Calculated properties

Task: estimate the r2SCAN result for Cd2Hg2ZnSe5 (space group #8) (-1.5% (001) biaxial strain).
Answer: maximum first-shell Cd–neighbour separation r_max 2.652 angstrom and εzz (z normal to the (001) plane) 1.838 %